Calculations on Bi<sub>2</sub>Si<sub>2</sub>O<sub>7</sub> (Fd-3m, cubic) with DFT-r2SCAN yield a cell volume of 963.9 Å³ and a number of atoms in the cell of 88. Calculations on ordered In<sub>0.8</sub>Ga<sub>0.2</sub>N (R-3m, rhombohedral) with PET-MAD-S 1.6 (machine-learned potential) yield a unit-cell volume (hexagonal axes, 30 atoms) of 358.5 Å³. Calculations on GaAl2N3 (P-3m1) with PET-OMAD-S (machine-learned potential) yield a volume of the unit cell (6 atoms) of 52.00 Å³. With MS-PBEl, we obtain for ReTa<sub>5</sub> (P4/mmm, tetragonal) a unit-cell volume of 102.6 Å³ and a number of formula units Z of 1.